Simulation summary

According to GW (G0W0@HSE06), ordered In0.5Al0.5N in P3m1 has a calculated lowest direct band-gap energy E_dir of 2.546 eV. When In0.5Al0.5N (alloy, wurtzite, P63mc) is measured, the optical gap is 2.56 eV (film, sputtered on sapphire, degenerate n-type 10^20-10^21 cm-3, Burstein-Moss shifted).
At the GW (G0W0@PBE) level, Al2InAs3 in Imm2 shows a calculated lowest direct band-gap energy E_dir of 1.916 eV.
At the r²SCANh level, ordered Sn0.2Si0.3Ge0.5 in R3m shows a calculated lowest direct band-gap energy E_dir of 0.497 eV.
According to r²SCAN+D3(BJ), C28H32HgO9 in C2 has a calculated lowest direct band-gap energy E_dir of 2.312 eV.
According to HSE06 hybrid DFT, ZnCd5SSe5 in R3 ((0001) biaxial strain, ε∥ = +1%, ε⊥ = 0) has a calculated lowest direct band-gap energy E_dir of 1.715 eV, a strain energy Es of 2.056 meV atom⁻¹ and an average in-plane stress (σxx + σyy)/2 (tensile > 0) of 1.180 GPa.
According to HSE06+D3, YHBrI in P63mc (+2% [0001] uniaxial strain) has a calculated lowest direct band-gap energy E_dir of 4.288 eV, a strain energy Es of 0.346 meV atom⁻¹ and a uniaxial stress (+ tensile, − compressive) of 0.283 GPa.
According to DD-r²SCANH, SrHfNb2O8 in P-3m1 has a calculated lowest direct band-gap energy E_dir of 7.434 eV.
At the DFT (PBEsol) level, Zr3HfY4O14 in R-3m shows a calculated lowest direct band-gap energy E_dir of 2.802 eV.
At the HSE06 hybrid DFT level, AuKO2 in C2/m shows a calculated lowest direct band-gap energy E_dir of 3.572 eV.
At the DFT (PBEsol) level, HgK2SiTe4 in I-42m shows a calculated lowest direct band-gap energy E_dir of 0.748 eV.
At the HISS level, CsMg4SbBi2 in P4/mmm shows a calculated lowest direct band-gap energy E_dir of 1.537 eV.
At the MS2 level, scheelite-type VLuO4 ((110)-plane biaxial strain: -1.2%) shows a calculated lowest direct band-gap energy E_dir of 2.768 eV. In experiments on unstrained VLuO4 (I41/amd), the band gap is 3.8 eV (single crystal).
At the HSE06 hybrid DFT level, K2CaCdSb2 in P-4m2 (+2.4% uniaxial strain along [100]) shows a calculated lowest direct band-gap energy E_dir of 1.211 eV, a strain energy Es of 2.573 meV atom⁻¹ and a uniaxial stress (+ tensile, − compressive) of 0.970 GPa.
At the DFT-LDA level, α-Ge3N4 (+1.2% [11-20] uniaxial strain) shows a calculated lowest direct band-gap energy E_dir of 2.370 eV.
At the GW (G0W0@r²SCAN) level, MgZnSSe in Pm (+0.8% biaxial strain in the (001) plane) shows a calculated lowest direct band-gap energy E_dir of 3.644 eV.
According to DD-r²SCANH, Ca4NAsTe in Cmcm has a calculated lowest direct band-gap energy E_dir of 2.160 eV.
According to GW (G0W0@HSE06), Ba6SnO8 in Fm-3m has a calculated lowest direct band-gap energy E_dir of 3.144 eV.
According to GW (G0W0@r²SCAN), ZnAuCsSe2 in Cmme has a calculated lowest direct band-gap energy E_dir of 3.082 eV.
According to HSE06 hybrid DFT, Pb6CdSe7 in I4/mmm (+1% biaxial strain in the (110) plane) has a calculated lowest direct band-gap energy E_dir of 1.016 eV, a strain energy Es of 1.998 meV atom⁻¹ and an average in-plane stress (σxx + σyy)/2 (tensile > 0) of 1.073 GPa.
According to PBEsol+D3, Cu2AlBS4 in I-4 has a calculated lowest direct band-gap energy E_dir of 1.814 eV.
According to CAM-B3LYP, HgCN2 in P21/c ((010)-plane biaxial strain: -3%) has a calculated lowest direct band-gap energy E_dir of 6.166 eV.
At the HSE06 hybrid DFT level, the (11-20) surface of LuTeH in P-6m2 (3.9 Å film) shows a calculated lowest direct band-gap energy E_dir of 1.544 eV.
According to AM05, BaSi6N8O in Imm2 ((001)-plane biaxial strain: -3.6%) has a calculated lowest direct band-gap energy E_dir of 4.412 eV.
According to mBJ, V2YLaO8 in I-4 has a calculated lowest direct band-gap energy E_dir of 3.645 eV.